DFT results

- Ti4InSnC2 (P-6m2): DFT-LDA (remark: doubtful: it includes the strain energy of another functional's geometry) ΔH$_{f}$ -0.82 eV atom⁻¹
- W2IrRh (Pmm2): HSE06 hybrid DFT ΔH$_{f}$ -0.27 eV atom⁻¹
- Ac1 Cd2 F8 K1 (I-4m2): r2SCAN meta-GGA ΔH$_{f}$ -3.21 eV atom⁻¹
- Hf3 In1 Pt12 (P4/mmm): r2SCAN meta-GGA ΔH$_{f}$ -1.00 eV atom⁻¹
- BaB2Se6 (Cmce): r²SCAN+rVV10 ΔH$_{f}$ -0.69 eV atom⁻¹
- Al5 Ge1 Ru6 (Cmmm): DFT (PBEsol) ΔH$_{f}$ -0.59 eV atom⁻¹
- Mo1 N5 Nb1 Zr1 (Cmc2$_{1}$): r2SCAN meta-GGA ΔH$_{f}$ -0.96 eV atom⁻¹
- Ge3 W1 Zr4 (I4/mcm): PET-OMat-S (machine-learned potential) ΔH$_{f}$ -0.67 eV atom⁻¹
- Hf4 N1 (Cmmm): DFT-LDA (remark: doubtful: it includes the strain energy of another functional's geometry) ΔH$_{f}$ -0.87 eV atom⁻¹
- C$_{10}$H$_{12}$I$_{2}$N$_{2}$ (P-1): r²SCAN+rVV10 ΔH$_{f}$ -0.12 eV atom⁻¹
- Cl4 Cs1 In2 Tl1 (P2/m): r²SCAN+rVV10 ΔH$_{f}$ -1.31 eV atom⁻¹
- Ba2 O9 V3 (P2$_{1}$): r2SCAN meta-GGA ΔH$_{f}$ -2.96 eV atom⁻¹
- Ba1 Mo6 Se8 (R-3): r2SCAN meta-GGA ΔH$_{f}$ -0.87 eV atom⁻¹
- thortveitite-type Cr$_{2}$P$_{2}$O$_{7}$: r²SCAN+U ΔH$_{f}$ -2.33 eV atom⁻¹
- Fe1 Mn2 O24 P6 Ti3 (R3): HSE06 hybrid DFT ΔH$_{f}$ -2.53 eV atom⁻¹
- Li3 Na1 O4 Pt1 (P1): MS-PBEl (remark: doubtful: it includes the strain energy of another functional's geometry) ΔH$_{f}$ -1.22 eV atom⁻¹
- Zr2TiZn (P42/mmc): HSE06 hybrid DFT (remark: doubtful: it includes the strain energy of another functional's geometry) ΔH$_{f}$ -0.02 eV atom⁻¹
- LiAgAl2Te2Se2 (C2): DFT (PBEsol) ΔH$_{f}$ -0.62 eV atom⁻¹
- Y4Ir3Ag (P4/mmm): r2SCAN meta-GGA ΔH$_{f}$ -0.74 eV atom⁻¹
- ottemannite Sn$_{2}$S$_{3}$: HSE06+D3 ΔH$_{f}$ -0.52 eV atom⁻¹; vs experimental value: formation enthalpy = -263.59 kJ/mol (298 K)
- Cs2 F6 Pb1 (P-3m1): r²SCAN+rVV10 ΔH$_{f}$ -2.71 eV atom⁻¹
- C$_{10}$H$_{8}$N$_{2}$O$_{2}$ (Pc): r²SCAN+rVV10 ΔH$_{f}$ -0.19 eV atom⁻¹
- Li8 Sn1 (I4/mmm): DFT (PBEsol) ΔH$_{f}$ -0.18 eV atom⁻¹
- Na4 O12 P3 V2 (Cc): r²SCAN+U ΔH$_{f}$ -2.53 eV atom⁻¹
- CuInTeS (Cc): DFT (PBEsol) ΔH$_{f}$ -0.35 eV atom⁻¹
- Ir1 Ni3 Ti4 (R-3m): HSE06 hybrid DFT ΔH$_{f}$ -0.50 eV atom⁻¹
- Ir1 Sc2 Zr1 (Pnma): r2SCAN meta-GGA ΔH$_{f}$ -0.59 eV atom⁻¹
- alpha-V$_{2}$O$_{5}$: r2SCAN meta-GGA ΔH$_{f}$ -2.47 eV atom⁻¹; vs experimental value: formation enthalpy = -370.6 kcal/mol, or -2.296 eV/atom (298.15 K)
- Ba1 Cu2 Sn1 (P6$_{3}$/mmc): r2SCAN meta-GGA ΔH$_{f}$ -0.28 eV atom⁻¹
- Cs2MoOF5 (I4mm): DFT (PBEsol) ΔH$_{f}$ -2.69 eV atom⁻¹
- O6 Te1 Zn3 (R3): r2SCAN meta-GGA ΔH$_{f}$ -1.44 eV atom⁻¹
- Nb1 Ni6 Te2 (I4mm): r2SCAN meta-GGA ΔH$_{f}$ -0.18 eV atom⁻¹